Calculated properties

crystal  space group  method  result
orthorhombic Cu1 Ge1 Ti1  Pnma, no. 62  r2SCAN meta-GGA  unscreened plasma energy ħω_pl 2.5 eV; RMS Fermi speed 0.24 ×10⁶ m/s; Allen–Dynes logarithmically averaged phonon energy 19 meV; root-mean-square phonon energy ħω_2 weighted by electron–phonon coupling 22 meV; λ⟨ω²⟩ 150 meV²; phonon energy at 50% of the integrated e-ph coupling strength λ 20 meV
NdPt5  P6/mmm  r2SCAN meta-GGA  ω_p (E ∥ a) 4.6 eV; plasma energy along the c axis 6.3 eV
orthorhombic Al1 Ca1 Si1 Zn2  Imm2, no. 44  r2SCAN meta-GGA  unscreened plasma energy ħω_pl 4.8 eV; RMS Fermi speed 0.88 ×10⁶ m/s; Allen–Dynes logarithmically averaged phonon energy 20 meV; root-mean-square phonon energy ħω_2 weighted by electron–phonon coupling 25 meV; λ⟨ω²⟩ 170 meV²; phonon energy at 50% of the integrated e-ph coupling strength λ 20 meV
hexagonal Al3 Sc1  P63/mmc, no. 194  r2SCAN meta-GGA  unscreened plasma energy ħω_pl 4.3 eV; RMS Fermi speed 0.72 ×10⁶ m/s; total DOS at the Fermi level (both spins) 0.24 per eV per atom; Eliashberg coupling constant λ 0.19; transport electron-phonon coupling constant 0.20; phonon energy ħω where cumulative λ_tr(ω) reaches λ_tr/2 30 meV
tetragonal Ga1 Hf2  I4/mcm, no. 140  PBEsol + SOC  ω_p (E ∥ a) 3.5 eV; plasma energy along the c axis 5.1 eV
tetragonal Ag2 Si2 Y1  I4/mmm, no. 139  r2SCAN meta-GGA  ω_p (E ∥ a) 4.5 eV; plasma energy along the c axis 4.2 eV
orthorhombic Dy1 In2 Ni1  Cmcm, no. 63  r2SCAN meta-GGA  unscreened plasma energy ħω_pl 3.7 eV; RMS Fermi speed 0.52 ×10⁶ m/s; Allen–Dynes logarithmically averaged phonon energy 12 meV; root-mean-square phonon energy ħω_2 weighted by electron–phonon coupling 14 meV; λ⟨ω²⟩ 51 meV²; phonon energy at 50% of the integrated e-ph coupling strength λ 11 meV
orthorhombic Ge4 Li4 Pr3  Immm, no. 71  r2SCAN meta-GGA  ω_p (E ∥ a) 3.3 eV; Drude plasma frequency along b 2.2 eV; plasma energy along the c axis 2.5 eV
hexagonal Sm1 Zn5  P6/mmm, no. 191  r2SCAN meta-GGA  ω_p (E ∥ a) 4.5 eV; plasma energy along the c axis 5.4 eV
rhombohedral As1 Sc2 Te1  R-3m, no. 166  PBEsol + SOC  unscreened plasma energy ħω_pl 3.9 eV; RMS Fermi speed 0.53 ×10⁶ m/s; Allen–Dynes logarithmically averaged phonon energy 19 meV; root-mean-square phonon energy ħω_2 weighted by electron–phonon coupling 22 meV; λ⟨ω²⟩ 120 meV²; phonon energy at 50% of the integrated e-ph coupling strength λ 23 meV
orthorhombic La2 N3 Rh1  Immm, no. 71  r2SCAN meta-GGA  ω_p (E ∥ a) 1.4 eV; Drude plasma frequency along b 6.3 eV; plasma energy along the c axis 1.1 eV
orthorhombic Ge2 La1 Ni1  Cmcm, no. 63  r2SCAN meta-GGA  unscreened plasma energy ħω_pl 4.3 eV; RMS Fermi speed 0.55 ×10⁶ m/s; total DOS at the Fermi level (both spins) 0.45 per eV per atom; Eliashberg coupling constant λ 0.40; transport electron-phonon coupling constant 0.41; phonon energy ħω where cumulative λ_tr(ω) reaches λ_tr/2 15 meV
tetragonal Al1 Cu1 Pt2  P4/mmm, no. 123  r2SCAN meta-GGA  unscreened plasma energy ħω_pl 4.4 eV; RMS Fermi speed 0.75 ×10⁶ m/s; total DOS at the Fermi level (both spins) 0.18 per eV per atom; Eliashberg coupling constant λ 0.17; transport electron-phonon coupling constant 0.20; phonon energy ħω where cumulative λ_tr(ω) reaches λ_tr/2 9.8 meV
cubic Laves phase CuBe2  -  r2SCAN meta-GGA  unscreened plasma energy ħω_pl 5.9 eV; RMS Fermi speed 0.92 ×10⁶ m/s; Allen–Dynes logarithmically averaged phonon energy 39 meV; root-mean-square phonon energy ħω_2 weighted by electron–phonon coupling 51 meV; λ⟨ω²⟩ 450 meV²; phonon energy at 50% of the integrated e-ph coupling strength λ 43 meV
HfMoP  P-62m  r2SCAN meta-GGA  unscreened plasma energy ħω_pl 2.6 eV; RMS Fermi speed 0.35 ×10⁶ m/s; total DOS at the Fermi level (both spins) 0.33 per eV per atom; Eliashberg coupling constant λ 0.27; transport electron-phonon coupling constant 0.28; phonon energy ħω where cumulative λ_tr(ω) reaches λ_tr/2 22 meV
tetragonal Cu1 Sn2 Zr1  P4/nmm, no. 129  PBEsol + SOC  ω_p (E ∥ a) 4.5 eV; plasma energy along the c axis 3.5 eV
tetragonal Rh2 Ta1 Zn1  I4/mmm, no. 139  PBEsol + SOC  ω_p (E ∥ a) 2.7 eV; plasma energy along the c axis 7.6 eV
HfAg  P4/nmm  PBEsol + SOC  unscreened plasma energy ħω_pl 4.5 eV; RMS Fermi speed 0.52 ×10⁶ m/s; Allen–Dynes logarithmically averaged phonon energy 12 meV; root-mean-square phonon energy ħω_2 weighted by electron–phonon coupling 14 meV; λ⟨ω²⟩ 47 meV²; phonon energy at 50% of the integrated e-ph coupling strength λ 12 meV
NiIn2  Fm-3m  r2SCAN meta-GGA  unscreened plasma energy ħω_pl 7.8 eV; RMS Fermi speed 1.02 ×10⁶ m/s; Allen–Dynes logarithmically averaged phonon energy 14 meV; root-mean-square phonon energy ħω_2 weighted by electron–phonon coupling 16 meV; λ⟨ω²⟩ 65 meV²; phonon energy at 50% of the integrated e-ph coupling strength λ 14 meV
ScRhSi2  Pnma  r2SCAN meta-GGA  unscreened plasma energy ħω_pl 2.5 eV; RMS Fermi speed 0.48 ×10⁶ m/s; total DOS at the Fermi level (both spins) 0.16 per eV per atom; Eliashberg coupling constant λ 0.22; transport electron-phonon coupling constant 0.25; phonon energy ħω where cumulative λ_tr(ω) reaches λ_tr/2 24 meV
tetragonal Pd1 Pt2 Zn3  P4/mmm, no. 123  PBEsol + SOC  unscreened plasma energy ħω_pl 6.9 eV; RMS Fermi speed 1.07 ×10⁶ m/s; Allen–Dynes logarithmically averaged phonon energy 12 meV; root-mean-square phonon energy ħω_2 weighted by electron–phonon coupling 15 meV; λ⟨ω²⟩ 36 meV²; phonon energy at 50% of the integrated e-ph coupling strength λ 12 meV
Ni8Pd  I4/mmm  DFT (PBEsol)  majority-spin plasma energy 5.0 eV; majority-spin DOS at E_F 0.16 per eV per atom; majority-spin electron–phonon coupling constant λ 0.058; majority-spin transport electron-phonon coupling constant 0.057; spin-resolved plasma frequency (minority channel) 4.4 eV; minority-spin DOS at E_F 1.48 per eV per atom
Heusler ScPd2Sn  Fm-3m  r2SCAN meta-GGA  unscreened plasma energy ħω_pl 4.5 eV; RMS Fermi speed 0.57 ×10⁶ m/s; Allen–Dynes logarithmically averaged phonon energy 7.6 meV; root-mean-square phonon energy ħω_2 weighted by electron–phonon coupling 9.8 meV; λ⟨ω²⟩ 72 meV²; phonon energy at 50% of the integrated e-ph coupling strength λ 7.1 meV
Ti4ON3  Pm-3m  r2SCAN meta-GGA  unscreened plasma energy ħω_pl 7.7 eV; RMS Fermi speed 0.67 ×10⁶ m/s; Allen–Dynes logarithmically averaged phonon energy 25 meV; root-mean-square phonon energy ħω_2 weighted by electron–phonon coupling 32 meV; λ⟨ω²⟩ 1300 meV²; phonon energy at 50% of the integrated e-ph coupling strength λ 22 meV
tetragonal C2 Co1 Fe1 La1  I-4m2, no. 119  r2SCAN meta-GGA  unscreened plasma energy ħω_pl 3.8 eV; RMS Fermi speed 0.42 ×10⁶ m/s; Allen–Dynes logarithmically averaged phonon energy 25 meV; root-mean-square phonon energy ħω_2 weighted by electron–phonon coupling 40 meV; λ⟨ω²⟩ 450 meV²; phonon energy at 50% of the integrated e-ph coupling strength λ 22 meV
Nb4GaSnC2  P-6m2  r2SCAN meta-GGA  unscreened plasma energy ħω_pl 4.8 eV; RMS Fermi speed 0.54 ×10⁶ m/s; Allen–Dynes logarithmically averaged phonon energy 23 meV; root-mean-square phonon energy ħω_2 weighted by electron–phonon coupling 34 meV; λ⟨ω²⟩ 710 meV²; phonon energy at 50% of the integrated e-ph coupling strength λ 22 meV
tetragonal Ag1 Al4 Au3 Y2  P-4m2, no. 115  r2SCAN meta-GGA  ω_p (E ∥ a) 5.8 eV; plasma energy along the c axis 4.5 eV
alpha-Np  -  r2SCAN meta-GGA  unscreened plasma energy ħω_pl 2.5 eV; RMS Fermi speed 0.14 ×10⁶ m/s; total DOS at the Fermi level (both spins) 2.15 per eV per atom; Eliashberg coupling constant λ 0.50; transport electron-phonon coupling constant 0.50; phonon energy ħω where cumulative λ_tr(ω) reaches λ_tr/2 13 meV
cubic Laves phase HfMo2  -  PBEsol + SOC  unscreened plasma energy ħω_pl 5.1 eV; RMS Fermi speed 0.59 ×10⁶ m/s; total DOS at the Fermi level (both spins) 0.50 per eV per atom; Eliashberg coupling constant λ 0.28; transport electron-phonon coupling constant 0.28; phonon energy ħω where cumulative λ_tr(ω) reaches λ_tr/2 22 meV
tetragonal Au1 Nb2 Sn1  I4/mmm, no. 139  PBEsol + SOC  unscreened plasma energy ħω_pl 4.4 eV; RMS Fermi speed 0.61 ×10⁶ m/s; total DOS at the Fermi level (both spins) 0.36 per eV per atom; Eliashberg coupling constant λ 0.25; transport electron-phonon coupling constant 0.25; phonon energy ħω where cumulative λ_tr(ω) reaches λ_tr/2 16 meV
TaFeP  Pnma  r2SCAN meta-GGA  unscreened plasma energy ħω_pl 1.9 eV; RMS Fermi speed 0.27 ×10⁶ m/s; total DOS at the Fermi level (both spins) 0.23 per eV per atom; Eliashberg coupling constant λ 0.15; transport electron-phonon coupling constant 0.16; phonon energy ħω where cumulative λ_tr(ω) reaches λ_tr/2 27 meV
Sr2MgZn7  P-4m2  r2SCAN meta-GGA  unscreened plasma energy ħω_pl 5.8 eV; RMS Fermi speed 0.74 ×10⁶ m/s; total DOS at the Fermi level (both spins) 0.50 per eV per atom; Eliashberg coupling constant λ 0.59; transport electron-phonon coupling constant 0.60; phonon energy ħω where cumulative λ_tr(ω) reaches λ_tr/2 10 meV